Calculated properties

| Crystal | Space group | System | Method | E_bind (single N interstitial) [eV] | Relaxation volume Ω_rel of an interstitial nitrogen atom [Å³] | Difference in total cell magnetic moment (with minus without one interstitial N atom) [μ_B] |
|---|---|---|---|---|---|---|
| cubic In₇AlP₈ | F4̄3m, no. 216 | interstitial N atom | r2SCAN+rVV10 | -1.54 | 15.2 | 1 |